DFT results

crystal & symmetry & case & functional & remark & surface energy per unit area [J m⁻²] & expt. \\
\hline
IrSiSe(010) & P2$_1$/c & Si-terminated, with Se beneath & r2SCAN meta-GGA & - & 1.71 & - \\
Ti$_2$CrRh(110) & P4/mmm & Ti$_2$CrRh-terminated, with Ti$_2$CrRh beneath & r2SCAN meta-GGA & - & 2.25 & - \\
Ag2SnGeS4 & Pmn21 & (120) surface, ending in Sn over AgS2 and S & r2SCAN meta-GGA & - & 0.18 & - \\
TmBiTe3 & R-3m & (0001) surface & r2SCAN+U+rVV10 & - & 0.14 & - \\
Zn10Ni3O16 & C2/m & (001) surface, no spin & r2SCAN meta-GGA & may be polar & 1.45 & - \\
Ti$_3$Se$_4$(20-1) & C2/m & Se-terminated, with Se and Ti beneath & r2SCAN meta-GGA & - & 0.28 & - \\
WMo$_6$(10-10) & R-3m & - & r2SCAN+D4 & - & 3.45 & - \\
Pd$_8$In(411) & I4/mmm & - & r2SCAN meta-GGA & - & 1.63 & - \\
Zr$_2$GaC MAX phase(10-10) & - & - & r2SCAN meta-GGA & - & 1.72 & - \\
NaLi3Sr2Cd12 & P-6m2 & (0001) surface & r2SCAN meta-GGA & - & 0.64 & - \\
Fe5Ga2Si & I4/mmm & (114) surface & r2SCAN meta-GGA & - & 1.51 & - \\
LaFe2AlO6 & Imm2 & (100) surface, 5.6 Å film & GGA-PBEsol & doubtful & 0.93 & - \\
Ti$_6$Ge$_5$(010) & Ibam & - & r2SCAN meta-GGA & - & 1.59 & - \\
NiSiP$_2$(11-20) & P3m1 & 3.4 Å film & r2SCAN meta-GGA & - & 1.01 & - \\
hexagonal diamond Si(0001) & P6$_3$/mmc & - & r2SCAN meta-GGA & - & 1.80 & Si (Fd-3m): surface energy 1.23 J/m² ({111} implied) \\
YCo$_2$Si$_2$(100) & I4/mmm & 5.7 Å film & PET-OMat-S (machine-learned potential) & - & 2.03 & - \\
Ba3Sc4O9 & R-3 & (02-27) surface & r2SCAN meta-GGA & perhaps lowered by a distortion & 1.07 & - \\
In$_2$Ga$_3$P$_3$S$_3$(100) & Pmm2 & - & r2SCAN meta-GGA & - & 0.66 & - \\
Sc$_3$MgO(100) & Pm-3m & - & r2SCAN meta-GGA & - & 1.26 & - \\
Ni$_6$ZnAl$_8$(10-11) & R-3 & terminated by a half layer of Zn, with Ni beneath & r2SCAN meta-GGA & - & 2.06 & - \\
Zr$_5$AgSb$_3$(10-11) & P6$_3$/mcm & terminated by a half layer of Ag, with Zr beneath & r2SCAN meta-GGA & - & 1.41 & - \\
ZrTaC(110) & C2/m & 12.1 Å film & GGA-PBEsol & - & 2.92 & - \\
TaGa2 & Cmcm & (151) surface & r2SCAN meta-GGA & - & 1.73 & - \\
SrGa$_2$Al$_2$(103) & I4/mmm & - & r2SCAN meta-GGA & - & 0.78 & - \\
ScPt$_2$Si(110) & Cmcm & 3.4 Å film & mBEEF & doubtful: it includes the strain energy of another functional's geometry & 1.62 & - \\
Ti$_3$O(10-11) & P6$_3$/mmc & - & r2SCAN meta-GGA & - & 2.13 & - \\
Ba$_3$CrO$_5$(100) & I4/mcm & Ba-terminated, with 2 O beneath & r2SCAN+U & The ionisation energy lies outside the usual range, so it may be wrong & 0.74 & - \\
Cs2AgSbCl6 double perovskite & Fm-3m & (110) surface, ending in half a plane of Cl over Cs2AgSbCl2 & r2SCAN+rVV10 & - & 0.29 & - \\
CaCN2 & R-3m & (01-12) surface & r2SCAN meta-GGA & - & 0.49 & - \\
double perovskite Sr$_2$InSbO$_6$(11-1) & - & - & r2SCAN meta-GGA & - & 1.32 & - \\
NbVO$_5$(100) & P4 & - & r2SCAN+rVV10 & - & 0.94 & - \\
Ba$_3$InCl$_3$F$_6$(31-40) & P6$_3$/m & terminated by 2 Cl, with BaCl (out of BaClF$_6$), 2 F (out of BaClF$_6$), Ba, Ba, In, 2 Cl, BaClF$_4$ (out of BaClF$_6$), 6 F (out of BaClF$_6$) and Ba beneath & r2SCAN meta-GGA & - & 0.34 & - \\